First-principles data

Within r2SCAN + SOC, Ba₂AuP (Fm-3m) is found to have an energy separation of the spin-split valence bands of 0.00 meV, a valence-band spin-splitting strength α_v of 0.00 eV Å, a conduction-band spin splitting of 0.00 meV and a spin-splitting strength α in the conduction band of 0.00 eV Å.
Within r2SCAN + SOC, SrGa2Te4 (Cccm) is found to have an energy separation of the spin-split valence bands of 0.00 meV, a valence-band spin-splitting strength α_v of 0.00 eV Å, a conduction-band spin splitting of 0.00 meV and a spin-splitting strength α in the conduction band of 0.00 eV Å.
Within r2SCAN + SOC, Ba₂(NO₃)(OH)₃ (P-62m) is found to have an energy separation of the spin-split valence bands of 0.00 meV and a conduction-band spin splitting of 0.00 meV.
Within r2SCAN + SOC, CdBeO₂ (Pna2₁) is found to have an energy separation of the spin-split valence bands of 0.00 meV and a conduction-band spin splitting of 0.00 meV.
Within r2SCAN + SOC, C₁₄H₄N₄F₆ (P-1) is found to have an energy separation of the spin-split valence bands of 0.00 meV, a valence-band spin-splitting strength α_v of 0.00 eV Å, a conduction-band spin splitting of 0.00 meV and a spin-splitting strength α in the conduction band of 0.00 eV Å.
Within r2SCAN + SOC, Ba₂Ti₆O₁₁N₂ (Cm) is found to have an energy separation of the spin-split valence bands of 10 meV and a conduction-band spin splitting of 0.00 meV.
Within r2SCAN + SOC, MgAsS₃ (C2/m) is found to have an energy separation of the spin-split valence bands of 0.00 meV, a valence-band spin-splitting strength α_v of 0.00 eV Å, a conduction-band spin splitting of 0.00 meV and a spin-splitting strength α in the conduction band of 0.00 eV Å.
Within r2SCAN + SOC, Sr₂ZnO₂BrCl (I4mm) is found to have an energy separation of the spin-split valence bands of 0.00 meV and a conduction-band spin splitting of 0.00 meV.
TlLaSiS4 (P21) was studied in r2SCAN + SOC, where its energy separation of the spin-split valence bands equals 18 meV, its valence-band spin-splitting strength α_v equals 0.14 eV Å, its conduction-band spin splitting equals 0.00 meV and its spin-splitting strength α in the conduction band equals 0.07 eV Å.
Within r2SCAN + SOC, Cs₂TlIrI₆ (Fm-3m) is found to have an energy separation of the spin-split valence bands of 0.00 meV, a valence-band spin-splitting strength α_v of 0.00 eV Å, a conduction-band spin splitting of 0.00 meV and a spin-splitting strength α in the conduction band of 0.00 eV Å.
C₂₀H₁₄BrClN₂O₂ (P-1) was studied in r2SCAN + SOC, where its energy separation of the spin-split valence bands equals 0.00 meV, its valence-band spin-splitting strength α_v equals 0.00 eV Å, its conduction-band spin splitting equals 0.00 meV and its spin-splitting strength α in the conduction band equals 0.00 eV Å.
Within r2SCAN + SOC, KSc2InS4 (P-6m2) is found to have an energy separation of the spin-split valence bands of 0.00 meV, a conduction-band spin splitting of 0.00 meV and a spin-splitting strength α in the conduction band of 0.07 eV Å.